Calculated properties

## Mn₂HfSe₆ (space group No. 12)
r2SCAN+rVV10 results
V_zz(Mn): -0.90 ×10²¹ V/m²
EFG asymmetry parameter η at the Mn site: 0.94
modulus of the manganese nuclear quadrupole coupling e²Qq/h: 7.20 MHz
highest-frequency Mn NQR line: 1.92 MHz
V_zz(Hf): -6.52 ×10²¹ V/m²
EFG asymmetry parameter η at the Hf site: 0.26

## ScNi₂Zn₄ (space group No. 139)
r²SCAN results
V_zz(Sc): 1.18 ×10²¹ V/m²
EFG asymmetry parameter η at the Sc site: 0.00
modulus of the scandium nuclear quadrupole coupling e²Qq/h: 6.29 MHz
highest-frequency Sc NQR line: 1.35 MHz
V_zz(Ni): -3.74 ×10²¹ V/m²
EFG asymmetry parameter η at the Ni site: 0.00

## RbPbNpO6 (space group Imma)
r²SCAN results
V_zz(Rb): -1.47 ×10²¹ V/m²
EFG asymmetry parameter η at the Rb site: 0.11
modulus of the rubidium nuclear quadrupole coupling e²Qq/h: 4.74 MHz
highest-frequency Rb NQR line: 2.38 MHz
V_zz(Pb): -44.7 ×10²¹ V/m²
EFG asymmetry parameter η at the Pb site: 0.06

## LaAu₆Ga₄ (space group No. 187)
r²SCAN results
V_zz(La): -5.59 ×10²¹ V/m²
EFG asymmetry parameter η at the La site: 0.00
modulus of the lanthanum nuclear quadrupole coupling e²Qq/h: 27.9 MHz
highest-frequency La NQR line: 5.97 MHz

## CaHfZnSb₃ (space group No. 11)
r2SCAN+rVV10 results
V_zz(Ca): 0.70 ×10²¹ V/m²
EFG asymmetry parameter η at the Ca site: 0.81
modulus of the calcium nuclear quadrupole coupling e²Qq/h: 0.688 MHz
highest-frequency Ca NQR line: 0.137 MHz
V_zz(Hf): 7.46 ×10²¹ V/m²
EFG asymmetry parameter η at the Hf site: 0.62

## MnNi14As (space group P4/mmm)
r²SCAN results
V_zz(Mn): -1.13 ×10²¹ V/m²
EFG asymmetry parameter η at the Mn site: 0.00
modulus of the manganese nuclear quadrupole coupling e²Qq/h: 9.03 MHz
highest-frequency Mn NQR line: 2.71 MHz
V_zz(As): -0.45 ×10²¹ V/m²
EFG asymmetry parameter η at the As site: 0.00

## K₄ZnF₆ (space group No. 167)
r²SCAN results
V_zz(Zn): 0.112 ×10²¹ V/m²
EFG asymmetry parameter η at the Zn site: 0.00
modulus of the zinc nuclear quadrupole coupling e²Qq/h: 0.331 MHz
highest-frequency Zn NQR line: 0.099 MHz
V_zz(F): 5.12 ×10²¹ V/m²
EFG asymmetry parameter η at the F site: 0.15

## Pt₅Bi₂ (space group No. 15)
r²SCAN results
V_zz(Bi): -16.7 ×10²¹ V/m²
EFG asymmetry parameter η at the Bi site: 0.54
modulus of the bismuth nuclear quadrupole coupling e²Qq/h: 170 MHz
highest-frequency Bi NQR line: 27.7 MHz

## C₁₂H₁₄Cl₂O₄ (space group No. 15)
r2SCAN+rVV10 results
V_zz(Cl): 36.8 ×10²¹ V/m²
EFG asymmetry parameter η at the Cl site: 0.19
modulus of the chlorine nuclear quadrupole coupling e²Qq/h: 72.7 MHz
highest-frequency Cl NQR line: 36.6 MHz

## Co₂NiIr₂ (space group No. 2)
r²SCAN results
V_zz(Ni): -0.78 ×10²¹ V/m²
modulus of the nickel nuclear quadrupole coupling e²Qq/h: 3.07 MHz
highest-frequency Ni NQR line: 1.54 MHz

## Sc₆Ge₂PTe₃ (space group No. 12)
r²SCAN results
V_zz(Ge): 0.57 ×10²¹ V/m²
EFG asymmetry parameter η at the Ge site: 0.12
modulus of the germanium nuclear quadrupole coupling e²Qq/h: 2.69 MHz
highest-frequency Ge NQR line: 0.449 MHz
V_zz(P): 0.17 ×10²¹ V/m²
EFG asymmetry parameter η at the P site: 0.52

## Hg₃SnO₂F₆ (space group No. 164)
r2SCAN+rVV10 results
V_zz(Sn): 0.66 ×10²¹ V/m²
EFG asymmetry parameter η at the Sn site: 0.00
V_zz(O): -11.2 ×10²¹ V/m²
EFG asymmetry parameter η at the O site: 0.00
modulus of the oxygen nuclear quadrupole coupling e²Qq/h: 6.96 MHz
highest-frequency O NQR line: 2.09 MHz

## SrO2 (space group C2/c)
r²SCAN results
V_zz(Sr): -1.76 ×10²¹ V/m²
EFG asymmetry parameter η at the Sr site: 0.59
modulus of the strontium nuclear quadrupole coupling e²Qq/h: 13.0 MHz
highest-frequency Sr NQR line: 2.10 MHz
V_zz(O): 29.6 ×10²¹ V/m²
EFG asymmetry parameter η at the O site: 0.07

## SrZn₄Sn₃ (space group No. 123)
r²SCAN results
V_zz(Sr): 0.36 ×10²¹ V/m²
EFG asymmetry parameter η at the Sr site: 0.00
modulus of the strontium nuclear quadrupole coupling e²Qq/h: 2.66 MHz
highest-frequency Sr NQR line: 0.443 MHz
V_zz(Zn): -2.08 ×10²¹ V/m²
EFG asymmetry parameter η at the Zn site: 0.44

## La₆Bi₂ON (space group No. 225)
r2SCAN+rVV10 results
V_zz(N): 0.00 ×10²¹ V/m²

## Ta5Ni4As4 (space group I4/m)
r²SCAN results
V_zz(Ni): -2.56 ×10²¹ V/m²
EFG asymmetry parameter η at the Ni site: 0.47
modulus of the nickel nuclear quadrupole coupling e²Qq/h: 10.0 MHz
highest-frequency Ni NQR line: 5.19 MHz
V_zz(As): 3.40 ×10²¹ V/m²
EFG asymmetry parameter η at the As site: 0.61

## niobium gallium carbide (Nb₂GaC) (space group No. 166)
r²SCAN results
V_zz(Nb): 2.57 ×10²¹ V/m²
EFG asymmetry parameter η at the Nb site: 0.00
modulus of the niobium nuclear quadrupole coupling e²Qq/h: 19.9 MHz
highest-frequency Nb NQR line: 3.32 MHz
V_zz(Ga): -15.5 ×10²¹ V/m²
EFG asymmetry parameter η at the Ga site: 0.00

## Rh₆ZnAs₄ (space group No. 187)
r²SCAN results
V_zz(Zn): 0.98 ×10²¹ V/m²
EFG asymmetry parameter η at the Zn site: 0.00
modulus of the zinc nuclear quadrupole coupling e²Qq/h: 2.89 MHz
highest-frequency Zn NQR line: 0.867 MHz

## inverse perovskite Ba₃PbO
r2SCAN+rVV10 results
V_zz(Ba): -12.0 ×10²¹ V/m²
EFG asymmetry parameter η at the Ba site: 0.00
modulus of the barium nuclear quadrupole coupling e²Qq/h: 68.6 MHz
highest-frequency Ba NQR line: 34.3 MHz
V_zz(Pb): 0.00 ×10²¹ V/m²
V_zz(O): 0.00 ×10²¹ V/m²

## PbSn3Br8 (space group R-3m)
r2SCAN+rVV10 results
V_zz(Pb): 5.67 ×10²¹ V/m²
EFG asymmetry parameter η at the Pb site: 0.00
V_zz(Sn): 2.12 ×10²¹ V/m²
EFG asymmetry parameter η at the Sn site: 0.03

## CaAgTaS₄ (space group No. 63)
r2SCAN+rVV10 results
V_zz(Ag): -3.43 ×10²¹ V/m²
EFG asymmetry parameter η at the Ag site: 0.61
V_zz(Ca): 0.70 ×10²¹ V/m²
EFG asymmetry parameter η at the Ca site: 0.45
modulus of the calcium nuclear quadrupole coupling e²Qq/h: 0.688 MHz
highest-frequency Ca NQR line: 0.144 MHz

## SrPd2B2C (space group I4/mmm)
r²SCAN results
V_zz(Sr): 3.88 ×10²¹ V/m²
EFG asymmetry parameter η at the Sr site: 0.00
modulus of the strontium nuclear quadrupole coupling e²Qq/h: 28.6 MHz
highest-frequency Sr NQR line: 4.77 MHz
V_zz(Pd): 12.3 ×10²¹ V/m²
EFG asymmetry parameter η at the Pd site: 0.00

## TiFeCoNi (space group Pmmm)
r²SCAN results
V_zz(Co): 2.09 ×10²¹ V/m²
EFG asymmetry parameter η at the Co site: 0.62
modulus of the cobalt nuclear quadrupole coupling e²Qq/h: 21.2 MHz
highest-frequency Co NQR line: 4.36 MHz
V_zz(Ni): -2.27 ×10²¹ V/m²
EFG asymmetry parameter η at the Ni site: 0.04

## Sc₈AsSe₄S₃ (space group No. 166)
r²SCAN results
V_zz(As): -0.48 ×10²¹ V/m²
EFG asymmetry parameter η at the As site: 0.00
modulus of the arsenic nuclear quadrupole coupling e²Qq/h: 3.63 MHz
highest-frequency As NQR line: 1.81 MHz
V_zz(S): 0.58 ×10²¹ V/m²
EFG asymmetry parameter η at the S site: 0.19

## Ba3SiN3 (space group Cmce)
r2SCAN+rVV10 results
V_zz(Si): 2.54 ×10²¹ V/m²
EFG asymmetry parameter η at the Si site: 0.55

## YbCO₃ (space group No. 59)
r²SCAN results
V_zz(Yb): 23.9 ×10²¹ V/m²
EFG asymmetry parameter η at the Yb site: 0.38
V_zz(C): 2.47 ×10²¹ V/m²
EFG asymmetry parameter η at the C site: 0.01

## Ni₈In₂Sb (space group No. 12)
r²SCAN results
V_zz(In): 4.51 ×10²¹ V/m²
EFG asymmetry parameter η at the In site: 0.73
modulus of the indium nuclear quadrupole coupling e²Qq/h: 84.1 MHz
highest-frequency In NQR line: 13.4 MHz
V_zz(Sb): -4.95 ×10²¹ V/m²
EFG asymmetry parameter η at the Sb site: 0.42

## BaMnNpO5 (space group C2/c)
r2SCAN+U results
V_zz(Ba): 19.6 ×10²¹ V/m²
EFG asymmetry parameter η at the Ba site: 0.18
modulus of the barium nuclear quadrupole coupling e²Qq/h: 112 MHz
highest-frequency Ba NQR line: 56.1 MHz
V_zz(Mn): 2.45 ×10²¹ V/m²
EFG asymmetry parameter η at the Mn site: 0.23

## Sr2YScS4 (space group P2/m)
r²SCAN results
V_zz(Y): 0.97 ×10²¹ V/m²
EFG asymmetry parameter η at the Y site: 0.71
V_zz(Sc): -0.11 ×10²¹ V/m²
EFG asymmetry parameter η at the Sc site: 0.70
modulus of the scandium nuclear quadrupole coupling e²Qq/h: 0.606 MHz
highest-frequency Sc NQR line: 0.123 MHz

## YCrSbO₆ (space group No. 163)
r2SCAN+U results
V_zz(Y): -3.77 ×10²¹ V/m²
EFG asymmetry parameter η at the Y site: 0.00
V_zz(Cr): 10.3 ×10²¹ V/m²
EFG asymmetry parameter η at the Cr site: 0.00
modulus of the chromium nuclear quadrupole coupling e²Qq/h: 37.4 MHz
highest-frequency Cr NQR line: 18.7 MHz

## Pd₈InSb₂ (space group No. 12)
r²SCAN results
V_zz(In): -7.17 ×10²¹ V/m²
EFG asymmetry parameter η at the In site: 0.32
modulus of the indium nuclear quadrupole coupling e²Qq/h: 134 MHz
highest-frequency In NQR line: 22.1 MHz
V_zz(Sb): -8.45 ×10²¹ V/m²
EFG asymmetry parameter η at the Sb site: 0.42

## CaRh2Al2 (space group P4/nmm)
r²SCAN results
V_zz(Ca): -0.13 ×10²¹ V/m²
EFG asymmetry parameter η at the Ca site: 0.00
modulus of the calcium nuclear quadrupole coupling e²Qq/h: 0.123 MHz
highest-frequency Ca NQR line: 0.026 MHz